{"formula": "monoclinic YNbO4 (22-1)/monoclinic SrGeO3 (10-1) heterostructure", "xc": "r2SCAN+rVV10 with HSE06 band edges", "valence-band edge of YNbO4 above that of SrGeO3 [eV]": 0.29, "conduction-band edge of YNbO4 above that of SrGeO3 [eV]": 0.20}
{"formula": "orthorhombic InGaN2 (110) [wurtzite (10-10)]/tetragonal MgF2 (101) heterostructure", "xc": "r2SCAN+rVV10 with HSE06 band edges", "valence-band edge of InGaN2 above that of MgF2 [eV]": 4.62, "conduction-band edge of InGaN2 above that of MgF2 [eV]": -3.42}
{"formula": "trigonal BaMg2Sb2 (0001)/cubic BaZrO3 (110) heterostructure", "xc": "r2SCAN+rVV10 with HSE06 band edges", "valence-band edge of BaMg2Sb2 above that of BaZrO3 [eV]": 3.58, "conduction-band edge of BaMg2Sb2 above that of BaZrO3 [eV]": 0.0691}
{"formula": "tetragonal GeO2 (100)/tetragonal BaTiO3 (100) heterostructure", "xc": "r2SCAN+rVV10 with HSE06 band edges", "valence-band edge of GeO2 above that of BaTiO3 [eV]": -0.82, "conduction-band edge of GeO2 above that of BaTiO3 [eV]": -0.35}
{"formula": "trigonal MgCl2 (0001)/hexagonal BN (0001) heterostructure", "xc": "r2SCAN+rVV10 with HSE06 band edges", "valence-band edge of MgCl2 above that of BN [eV]": -2.30, "conduction-band edge of MgCl2 above that of BN [eV]": -0.818}
{"formula": "rhombohedral Sr2NI (11-20)/hexagonal MoTe2 (0001) heterostructure, fit 2", "xc": "r2SCAN+rVV10 with HSE06 band edges", "valence-band edge of Sr2NI above that of MoTe2 [eV]": 0.384, "conduction-band edge of Sr2NI above that of MoTe2 [eV]": 1.97}
{"formula": "rhombohedral Tl2O (0001)/double perovskite Ca3WO6 (001) heterostructure", "xc": "r2SCAN+rVV10 with HSE06 band edges", "valence-band edge of Tl2O above that of Ca3WO6 [eV]": 1.96, "conduction-band edge of Tl2O above that of Ca3WO6 [eV]": -1.70}
{"formula": "cubic RbBr (110)/cubic K2Se (110) heterostructure, fit 2", "xc": "r2SCAN+rVV10 with HSE06 band edges", "valence-band edge of RbBr above that of K2Se [eV]": -2.01, "conduction-band edge of RbBr above that of K2Se [eV]": 0.392}
{"formula": "P-31m SrSb2O6(10-11) on R-3m MgAl2Se4(0001)", "xc": "r2SCAN+rVV10 with HSE06 band edges", "valence-band edge of SrSb2O6 above that of MgAl2Se4 [eV]": -3.06, "conduction-band edge of SrSb2O6 above that of MgAl2Se4 [eV]": -0.17}
{"formula": "Pnma CaSnO3(001) on F-43m AlAs(110)", "xc": "r2SCAN+rVV10 with HSE06 band edges", "valence-band edge of CaSnO3 above that of AlAs [eV]": -2.95, "conduction-band edge of CaSnO3 above that of AlAs [eV]": -0.72}
{"formula": "tetragonal Ga2AsP (100) [zincblende (110)]/tetragonal CuInS2 (110) heterostructure", "xc": "r2SCAN+rVV10 with HSE06 band edges", "remark": "not checked against measurements", "valence-band edge of Ga2AsP above that of CuInS2 [eV]": 0.40, "conduction-band edge of Ga2AsP above that of CuInS2 [eV]": 0.97}
{"formula": "cubic HfPdSn (110)/marcasite-type OsSb2 (110) heterostructure", "xc": "r2SCAN+rVV10 with HSE06 band edges", "valence-band edge of HfPdSn above that of OsSb2 [eV]": 0.52, "conduction-band edge of HfPdSn above that of OsSb2 [eV]": 0.21}
{"formula": "tetragonal AlInP2 (100) [zincblende (110)]/cubic CdS (110) heterostructure", "xc": "r2SCAN+rVV10 with HSE06 band edges", "remark": "not checked against measurements", "valence-band edge of AlInP2 above that of CdS [eV]": 0.81, "conduction-band edge of AlInP2 above that of CdS [eV]": 0.88}
{"formula": "cubic BaO (100)/tetragonal AgAuF4 (100) heterostructure", "xc": "r2SCAN+rVV10 with HSE06 band edges", "valence-band edge of BaO above that of AgAuF4 [eV]": 1.17, "conduction-band edge of BaO above that of AgAuF4 [eV]": 2.09}
{"formula": "P63mc BeO(10-10) on Fm-3m CsF(100)", "xc": "r2SCAN+rVV10 with HSE06 band edges", "valence-band edge of BeO above that of CsF [eV]": 1.23, "conduction-band edge of BeO above that of CsF [eV]": 3.47}
{"formula": "4H SiC (11-20)/foordite SnNb2O6 (100) heterostructure", "xc": "r2SCAN+rVV10 with HSE06 band edges", "valence-band edge of SiC above that of SnNb2O6 [eV]": 0.246, "conduction-band edge of SiC above that of SnNb2O6 [eV]": 0.907}